Calculated properties

| Compound | Space group | Case | Method | Result |
|---|---|---|---|---|
| antifluorite rubidium telluride | - | - | r2SCAN and r2SCAN+rVV10 | ε(0) 5.3 |
| Sr₂SeS | #166 | holes | r2SCAN+SOC | thermoelectric power at 300 K and a carrier density of 1e+18 cm⁻³ 483 μV K⁻¹; thermoelectric power at 300 K and a carrier density of 1e+19 cm⁻³ 293 μV K⁻¹; thermoelectric power at 300 K and a carrier density of 1e+20 cm⁻³ 140 μV K⁻¹; thermoelectric power at 300 K and a carrier density of 1e+21 cm⁻³ 47 μV K⁻¹ |
| vertical PtSe₂/MoTe₂ heterostructure of monolayers | - | - | r2SCAN+rVV10 with HSE06 band edges | conduction band discontinuity ΔEc (positive if higher in PtSe₂) -0.271 eV |
| AuPtBa₂As₂ | #187 | - | r2SCAN+rVV10 | calculated bandgap energy 0.00 eV |
| CoLa₃Si₃ | #2 | - | DFT-r2SCAN | average net Bader charge per La atom 1.23 e; average net Bader charge per Co atom -0.66 e; average net Bader charge per Si atom -1.01 e |
| beryllium chloride(110) surface | #217 | - | DFT-r2SCAN | surface energy 0.22 J/m² |
| antimony thiophosphate | #2 | - | r2SCAN+rVV10 | formation energy -0.32 eV per atom |
| AlCsP₂SeS₆ | #5 | - | r2SCAN+rVV10 | number of 3p electrons per sulfur atom in filled states 4.6; occupied S 3p band center relative to the valence band maximum -2.22 eV |
| antiperovskite Sr3SnO | Pm-3m | - | DFT-r2SCAN | V/N 27.3 Å3/atom |
| GaY₅Te₄ | #87 | - | r2SCAN+rVV10 | bandgap calculated with spin–orbit coupling (SOC) 0.00 eV |
| GeSeS | Pc | - | DD-RSH-CAM with spin-orbit coupling | offset of the lowest direct gap above the band gap calculated with DD-RSH-CAM 0.37 eV |
| CdMg₃Se₄ | #215 | - | r2SCAN+rVV10 and r2SCAN | Fröhlich coupling constant α for electrons 0.666; Eb (electron polaron) 24 meV; e⁻ polaron eff. mass 0.22 m0; dimensionless Fröhlich hole–phonon coupling constant 1.70; hole polaron stabilization energy 61 meV; effective mass of the hole polaron 1.8 m0 |
| Ba2Pd3CuSb4 | P-4m2 | - | DFT-r2SCAN | ε2 at 3 eV excluding the intraband (Drude) term 9.6; ε2 at 5 eV excluding the intraband (Drude) term 7.8 |
| AgInTeS | Cc | - | HSE06+SOC | intrinsic σ/τ along the most conductive axis at 600 K 8.6e-05 ×10¹⁸ per Ω m s; intrinsic σ/τ along the most conductive axis at 900 K 0.0061 ×10¹⁸ per Ω m s; σ2/τ (undoped, 600 K) 6.9e-05 ×10¹⁸ per Ω m s; σ2/τ (undoped, 900 K) 0.0050 ×10¹⁸ per Ω m s; lowest principal conductivity over scattering time at 600 K without doping 6.6e-05 ×10¹⁸ per Ω m s; lowest principal conductivity over scattering time at 900 K without doping 0.0048 ×10¹⁸ per Ω m s |
| HfScBiSrO₆ | #7 | - | DFT-r2SCAN | G-modulus 75 GPa; modulus of elasticity 183 GPa |
| Hg₆CdSeTeS₅ | #8 | - | CAM-B3LYP | V/N 27.8 Å3/atom |